DFT results

[DD-RSH-CAM] Dy2O3 (dysprosium oxide) (Ia-3), Sn at the Dy position, 8a position with (x, y, z) = (0, 0, 0) (remark: 4f levels left out): (+/-) charge transition level above the VBM = 4.98 eV, (+/-) charge transition level below the CBM = 1.93 eV
[r2SCAN meta-GGA] rhombohedral Cu3FeS8 (R-3): Im ε_inter at ħω = 0.5 eV = 32, Im ε_inter at ħω = 0.75 eV = 14, Im ε_inter at ħω = 1 eV = 4.9, Im ε_inter at ħω = 1.25 eV = 5.5, Im ε_inter at ħω = 1.5 eV = 6.5, Im ε_inter at ħω = 2 eV = 6.7
[r2SCAN meta-GGA] ScTiPt2Cu2Al2 (P-4m2): size of the Ti NMR quadrupolar coupling CQ = 2.82 MHz, max. NQR freq. (Ti) = 0.605 MHz, EFG asymmetry (Cu) = 0.99, size of the Cu NMR quadrupolar coupling CQ = 2.89 MHz, max. NQR freq. (Cu) = 1.67 MHz
[r2SCAN+rVV10] fcc Ag(111) grown on hexagonal WSe2(0001): closest atomic contact across the interface = 2.94 Å, interface dipole Δ = 0.444 eV